First-principles data

HSE gives Ga3TeS2 (#63) a volume of the conventional unit cell of 1338 Å³ and a number of formula units Z of 8.

GGA-PBEsol predicts that VO2(R) has a volume of the unit cell of 57.84 Å³ and a number of formula units Z of 2.

AM05 predicts that AlGa7As4Sb4 (Pm) has a unit cell volume (16 atoms) of 419.8 Å³.

GGA-PBE predicts that WMnB (#62) has a cell volume (Z = 4) of 128.2 Å³.

r²SCAN gives W2NiP3 (#12) a cell volume (24 atoms) of 336.0 Å³ and a volume per atom of 14.00 Å³.

r²SCAN predicts that Ga6Se (#123) has a unit cell volume of 142.7 Å³ and a number of atoms in the cell of 7.

r²SCAN gives AcVO3 (#221) a conventional cell volume of 62.15 Å³ and a number of formula units Z of 1.

vdW-DF-cx gives LiIrS2 (P63/mmc) a unit cell volume of 134.2 Å³ and a number of formula units Z of 2.

r²SCAN predicts that Mn2FeIr2CoGa2 (P-4m2) (remark: doubtful) has a conventional cell volume of 106.1 Å³ and a number of formula units Z of 1.

PET-OMat-S (machine-learned potential) gives Cs2Na2HfSe4 (#21) a volume of the conventional unit cell of 702.2 Å³ and a number of formula units Z of 2.

rVV10 predicts that Ti2MoGe2Si4 (C222) has a unit cell volume of 267.1 Å³ and a number of atoms in the cell of 18.

r2SCAN+rVV10 predicts that NaAg3ZrTe4 (#215) has a cell volume V (Z = 1) of 287.4 Å³ and a volume per atom of 31.93 Å³.

MACE-MPA-0 (machine-learned potential) gives SnSiO4 (#20) a volume of the unit cell of 430.3 Å³, a number of atoms in the cell of 24 and a volume per atom of 17.93 Å³.

r²SCAN predicts that CsAgPtF6 (P312) has a conventional cell volume (9 atoms) of 190.0 Å³.

GGA-PBEsol gives Sr3Ge2As4 (#2) a volume of the unit cell of 1444 Å³ and a number of atoms in the cell of 54.

rVV10 gives MoSTe (#160) a unit-cell volume (hexagonal axes, 9 atoms) of 197.6 Å³ and a volume per atom of 21.96 Å³.

GGA-PBEsol predicts that KNbF6 (#225) has a unit cell volume (Z = 4) of 746.1 Å³ and a volume per atom of 23.32 Å³.

MACE-MPA-0 (machine-learned potential) gives SrCd2PtPb (I4mm) a unit cell volume (10 atoms) of 266.9 Å³.

r2SCAN+rVV10 gives PSeAt (#14) a unit cell volume of 372.7 Å³ and a number of atoms in the cell of 12.

MACE-MPA-0 (machine-learned potential) predicts that Pd2Pt3Ni3 (#47) has a volume of the conventional unit cell (8 atoms) of 111.5 Å³.

r2SCAN+D3(BJ) gives ZrSn3S8 (P3m1) a cell volume (Z = 1) of 275.6 Å³.

mBEEF gives Li2SrGeSe4 (#121) a unit cell volume of 392.1 Å³ and a number of atoms in the cell of 16.

PET-MAD-S 1.6 (machine-learned potential) gives Li2TaNbO6 (#146) a unit-cell volume (hexagonal axes) of 314.9 Å³ and a number of formula units Z of 3.

WC gives Mg2ZrO4 (#227) a unit-cell volume of 651.4 Å³ and a number of formula units Z of 8.